compound, symmetry, functional, remark, result
monoclinic ordered PtS₀.₅Se₁.₅, P2₁/m, r2SCAN+D3(BJ), -, cell volume V (12 atoms) 246.1 Å³; volume per atom 20.51 Å³
monoclinic ordered W₀.₅Mo₀.₅O₃, Pm, rev-vdW-DF2, -, cell volume V 101.8 Å³; number of atoms in the cell 8
MnAuF5, P-1, r2SCAN+U, -, cell volume V 103.2 Å³; number of atoms in the cell 7; volume per atom 14.74 Å³
CaMnP2O7, P-1, PBE+U, -, cell volume V 272.8 Å³; number of atoms in the cell 22; volume per atom 12.40 Å³
trigonal Ba₅K₂Cs₂O₇, P3̄m1, r2SCAN+rVV10, -, cell volume V (16 atoms) 372.0 Å³
triclinic NbRhF₈, P1̄, r2SCAN+rVV10, -, cell volume V 1066 Å³; number of formula units Z 8
PuMn2, P63/mmc, DFT (LDA), doubtful, cell volume V (Z = 4) 161.6 Å³
rhombohedral PtV₈Nb₃, R3m, DFT (r2SCAN), -, cell volume V (hexagonal axes) 529.6 Å³; number of formula units Z 3